TaHfLaO<sub>6</sub> (P4<sub>2</sub>nm, no. 102); r²SCAN; softest optical mode frequency at q = 0 (negative if unstable) -41.77 1/cm; mean electronic dielectric constant ε<sub>∞</sub> 4.508; directionally averaged long-wavelength refractive index 2.123; optical birefringence (extraordinary minus ordinary) 0.054
PtV (P4/mmm, no. 123), uniaxial ε_[001] = +2%, ε<sub>⊥</sub> = 0; PBEsol+D3(BJ)-ATM; softest optical mode frequency at q = 0 (negative if unstable) 173.9 1/cm
CaCs<sub>2</sub>S<sub>2</sub>O<sub>8</sub> (R-3m, no. 166); MACE-MPA-0 (machine-learned potential); softest optical mode frequency at q = 0 (negative if unstable) -53.81 1/cm
Y<sub>4</sub>SiSeS<sub>2</sub> (P2/m, no. 10); PET-OMat-S (machine-learned potential); softest optical mode frequency at q = 0 (negative if unstable) 95.78 1/cm
ordered Cd<sub>0.25</sub>Hg<sub>0.25</sub>Zn<sub>0.5</sub>O (R3m, no. 160); SevenNet-0 (machine-learned potential); softest optical mode frequency at q = 0 (negative if unstable) 14.08 1/cm
8H-SiC; r²SCAN; softest optical mode frequency at q = 0 (negative if unstable) 115.2 1/cm; isotropic average of the lattice thermal conductivity tensor at room temperature 344.1 W/mK; phonon thermal conductivity perpendicular to the c-axis at room temperature 387.9 W/mK; c-axis κ<sub>lat</sub> at room temperature 256.4 W/mK; mean phonon thermal conductivity κ<sub>ph</sub> at room temperature, excluding phonon-isotope scattering 389.9 W/mK; vs experimental value: SiC (6H, P63mc): thermal conductivity = 273 W/(m K) (single crystal, along c, 300 K, semi-insulating); SiC (hexagonal (listed as wurtzite), P63mc): thermal conductivity = 4.9 W/(cm K); SiC (hexagonal α, P63mc): thermal conductivity = 490 W/(m K) (single crystal, in the basal plane, 298 K)
InNb<sub>2</sub>B<sub>2</sub> (Cmmm, no. 65); PET-MAD-S 1.6 (machine-learned potential); softest optical mode frequency at q = 0 (negative if unstable) 86.29 1/cm
Rh<sub>3</sub>Sc (P6<sub>3</sub>/mmc, no. 194); MACE-MPA-0 (machine-learned potential); softest optical mode frequency at q = 0 (negative if unstable) 85.91 1/cm
Sn<sub>6</sub>SiO<sub>8</sub> (F-43m, no. 216), P = 2.5 GPa; HISS; softest optical mode frequency at q = 0 (negative if unstable) -97.62 1/cm
ordered In<sub>0.4</sub>Ga<sub>0.6</sub>As<sub>0.8</sub>Sb<sub>0.2</sub> (R3m, no. 160), with the lattice vectors of In<sub>2</sub>Ga<sub>3</sub>P<sub>4</sub>Sb; PET-MAD-S 1.6 (machine-learned potential); softest optical mode frequency at q = 0 (negative if unstable) 32.11 1/cm
Sn<sub>3</sub>Ca<sub>2</sub>O<sub>8</sub> (C2/m, no. 12), uniaxial [010] strain of -2%; r²SCAN; softest optical mode frequency at q = 0 (negative if unstable) 120.2 1/cm; mean electronic dielectric constant ε<sub>∞</sub> 3.430; directionally averaged long-wavelength refractive index 1.852
Sr2SnO4 (Cmce), at 5 GPa; HSE06; softest optical mode frequency at q = 0 (negative if unstable) 31.88 1/cm
Ga3AlAs3N (Pmm2); GFN1-xTB (tight binding); softest optical mode frequency at q = 0 (negative if unstable) 56.30 1/cm
Ni<sub>2</sub>BaSi<sub>2</sub> (C2/m, no. 12); MACE-MPA-0 (machine-learned potential); softest optical mode frequency at q = 0 (negative if unstable) 55.50 1/cm
KLiCdO2 (P3m1); PET-MAD-S 1.6 (machine-learned potential); softest optical mode frequency at q = 0 (negative if unstable) 101.4 1/cm; isotropic average of the lattice thermal conductivity tensor at room temperature 3.396 W/mK; phonon thermal conductivity perpendicular to the c-axis at room temperature 3.765 W/mK; c-axis κ<sub>lat</sub> at room temperature 2.659 W/mK; mean phonon thermal conductivity κ<sub>ph</sub> at room temperature, excluding phonon-isotope scattering 3.425 W/mK
Ba2ScO3Cl (P4/nmm); r²SCAN; softest optical mode frequency at q = 0 (negative if unstable) 43.18 1/cm; mean electronic dielectric constant ε<sub>∞</sub> 3.763; directionally averaged long-wavelength refractive index 1.940; optical birefringence (extraordinary minus ordinary) -0.011